DFT results

Task: estimate the DFT-r2SCAN result for Li2CrVS4 (space group C2/m).
Answer: mh* along b 1.1 m0, mh at 26° to the (100) plane normal 3.1 m0 and hole effective mass at 19° from [10−1] 24 m0

Q: What does r2SCAN+rVV10 give for TlLaZnSe₃ (space group Cmcm)?
A: The hole mass along the a-axis is 0.51 m0, the mh* along b is 0.65 m0 and the effective hole mass along the crystallographic c axis is 1.2 m0.

Q: What does r2SCAN+rVV10 give for AgBiGe2Se6 (space group C2/c)?
A: The mh at 5° to [100] is 0.35 m0, the mh* along b is 0.88 m0 and the hole effective mass at 5° from the normal to the ab plane is 0.99 m0.

Q: What does DFT-r2SCAN give for silver indium tungsten oxide (space group P2/c)?
A: The hole effective mass at 24° from the normal to the ab plane is 5.9 m0, the mh at 24° to [100] is 11 m0 and the mh* along b is 15 m0.

Task: estimate the r2SCAN+rVV10 result for YBi2S4Cl (space group C2/m).
Answer: mh at 14° to the (100) plane normal 0.71 m0, mh* along b 0.89 m0 and hole effective mass at 14 degrees from the crystallographic c direction 2.7 m0

Q: What does r2SCAN+rVV10 give for CsK₂BAs₂ (space group C2/c)?
A: The mh at 13° to [100] is 0.67 m0, the mh* along b is 1.5 m0 and the hole effective mass at 13° from the normal to the ab plane is 2.7 m0.

Task: estimate the DFT-r2SCAN result for Cs2Pb2Si2O7 (space group P-3m1).
Answer: effective hole mass parallel to the ab plane 4.1 m0 and effective hole mass along the crystallographic c axis 36 m0

Task: estimate the r2SCAN+rVV10 result for C₄H₄Br₂O₄ (space group P2₁/c).
Answer: mh* along b 2.8 m0, effective hole mass along the crystallographic c axis 4.1 m0 and mh* (⊥ bc plane) 42 m0

Q: What does r2SCAN+rVV10 give for C16H16Np (space group P21/c)?
A: The mh* along b is 3.3 m0, the hole effective mass at 13 degrees from the crystallographic c direction is 4.0 m0 and the mh at 13° to the (100) plane normal is 9.9 m0.

Q: What does DFT-r2SCAN give for ZnInGaO4 (space group Cmcm)?
A: The hole mass along the a-axis is 0.88 m0, the effective hole mass along the crystallographic c axis is 5.2 m0 and the mh* along b is 25 m0.

Task: estimate the r2SCAN+rVV10 result for In₂VTe₄ (space group P-3m1).
Answer: effective hole mass parallel to the ab plane 2.9 m0

Q: What does r2SCAN+rVV10 give for NaCdAlCl₆ (space group P312)?
A: The effective hole mass parallel to the ab plane is 4.7 m0 and the effective hole mass along the crystallographic c axis is 9.4 m0.

Task: estimate the r2SCAN+rVV10 result for Tl2BaSnSe4 (space group I-42m).
Answer: effective hole mass parallel to the ab plane 0.32 m0 and effective hole mass along the crystallographic c axis 0.88 m0

Task: estimate the DFT-r2SCAN result for NdCrS₃ (space group Pnma).
Answer: mh* along b 0.36 m0, hole mass along the a-axis 0.48 m0 and effective hole mass along the crystallographic c axis 2.5 m0

Q: What does DFT-r2SCAN give for Ca₂Ru₃O₈ (space group C2/m)?
A: The mh* along b is 3.5 m0 and the hole effective mass at 4 degrees from the crystallographic c direction is 6.8 m0.

Task: estimate the DFT-r2SCAN result for Sr₂Zn₂AsP₂ (space group C2/m).
Answer: mh* along b 0.20 m0, hole effective mass perpendicular to the ab plane 0.63 m0 and hole mass along the a-axis 8.6 m0

Task: estimate the r2SCAN+rVV10 result for KPb₂YBr₈ (space group P2/m).
Answer: hole effective mass at 11° from the normal to the ab plane 0.79 m0, mh at 11° to [100] 2.0 m0 and mh* along b 6.3 m0

Q: What does DFT-r2SCAN give for EuHfO₃Cl (space group C2/m)?
A: The mh* along b is 3.3 m0, the hole effective mass at 19° from the normal to the ab plane is 4.4 m0 and the mh at 19° to [100] is 11 m0.

Q: What does r2SCAN+U give for SrMnO₂I (space group Cmcm)?
A: The hole mass along the a-axis is 0.61 m0 and the effective hole mass along the crystallographic c axis is 0.72 m0.

Q: What does r2SCAN+U give for Na₄Fe₃AlO₈ (space group P1)?
A: The mh at 12° to [100] is 7.4 m0, the effective hole mass at 12 degrees from the direction perpendicular to the a–c plane is 9.3 m0 and the hole effective mass at 2° from the normal to the ab plane is 39 m0.

Task: estimate the DFT-r2SCAN result for InAl2N3 (space group Cmc21).
Answer: effective hole mass along the crystallographic c axis 0.87 m0, mh* along b 2.8 m0 and hole mass along the a-axis 2.9 m0

Task: estimate the DFT-r2SCAN result for BaCa2OsO6(O2) (space group P-1).
Answer: effective hole mass at 7 degrees from the direction perpendicular to the a–c plane 1.1 m0, mh at 7° to [100] 2.1 m0 and hole effective mass at 3° from the normal to the ab plane 20 m0

Task: estimate the r2SCAN+U result for YCr₂MoO₆ (space group R3).
Answer: effective hole mass parallel to the ab plane 6.6 m0 and effective hole mass along the crystallographic c axis 2.6 m0

Q: What does r2SCAN+U give for V2O3F3 (space group P1)?
A: The hole effective mass at 5 degrees from the crystallographic c direction is 5.3 m0.